With r2SCAN+rVV10, we obtain for InCuSb<sub>2</sub>Se<sub>5</sub> (space group Cmc2<sub>1</sub>) a quadrupole coupling size (In) of 184 MHz and a highest NQR line (In) of 30.4 MHz.
With r2SCAN, we obtain for CaInGa4 (space group P6/mmm) a quadrupole coupling size (In) of 30.1 MHz, a highest NQR line (In) of 5.01 MHz, a field gradient Vzz (Ga) of 2.83 ×10²¹ V/m², a field gradient's asymmetry (Ga) of 0.03, a quadrupole coupling size (Ga) of 11.7 MHz and a highest NQR line (Ga) of 5.86 MHz.
Calculations on SrBa<sub>8</sub>Sb<sub>6</sub> (space group R-3) with r2SCAN+rVV10 yield a quadrupole coupling size (Sb) of 36.7 MHz and a highest NQR line (Sb) of 10.9 MHz.
Calculations on GdNaTe<sub>4</sub> (space group P4/nbm) with r2SCAN+rVV10 yield a quadrupole coupling size (Gd) of 91.4 MHz, a highest NQR line (Gd) of 45.7 MHz, a field gradient Vzz (Te) of 70.8 ×10²¹ V/m² and a field gradient's asymmetry (Te) of 0.23.
With r2SCAN, we obtain for HfInCsF<sub>6</sub> (space group P312) a quadrupole coupling size (In) of 61.5 MHz, a highest NQR line (In) of 10.3 MHz, a field gradient Vzz (Hf) of 7.36 ×10²¹ V/m², a field gradient's asymmetry (Hf) of 0.00, a quadrupole coupling size (Hf) of 600 MHz and a highest NQR line (Hf) of 129 MHz.
With r2SCAN+rVV10, we obtain for ordered Ba<sub>0.5</sub>Ca<sub>0.5</sub>Te (space group C2/m) a quadrupole coupling size (Ca) of 0.349 MHz and a highest NQR line (Ca) of 0.070 MHz.
Calculations on Al<sub>2</sub>Cu<sub>2</sub>PtNiHf<sub>2</sub> (space group P-4m2) with r2SCAN yield a quadrupole coupling size (Ni) of 1.20 MHz, a highest NQR line (Ni) of 0.599 MHz, a field gradient Vzz (Al) of -0.15 ×10²¹ V/m², a field gradient's asymmetry (Al) of 0.82, a quadrupole coupling size (Al) of 0.540 MHz and a highest NQR line (Al) of 0.147 MHz.
With r2SCAN, we obtain for Sn<sub>3</sub>MgBa (space group I-4m2) a quadrupole coupling size (Mg) of 2.37 MHz and a highest NQR line (Mg) of 0.710 MHz.
Calculations on Ba2Ag3InBi4 (space group P-4m2) with r2SCAN+rVV10 yield a quadrupole coupling size (In) of 165 MHz and a highest NQR line (In) of 27.5 MHz.
Calculations on Au<sub>2</sub>Mg<sub>2</sub>LaGe<sub>2</sub> (space group R-3m) with r2SCAN yield a quadrupole coupling size (Mg) of 5.19 MHz, a highest NQR line (Mg) of 1.56 MHz and a field gradient's asymmetry (Ge) of 0.00.
Calculations on C<sub>3</sub>H<sub>6</sub>BrLiN<sub>2</sub> (space group P2<sub>1</sub>/c) with r2SCAN+rVV10 yield a quadrupole coupling size (Br) of 25.5 MHz and a highest NQR line (Br) of 12.8 MHz.
With r2SCAN, we obtain for ordered Zr<sub>3</sub>In<sub>0.5</sub>Ga<sub>0.5</sub> (space group P4/mmm) a quadrupole coupling size (Ga) of 1.99 MHz and a highest NQR line (Ga) of 0.996 MHz.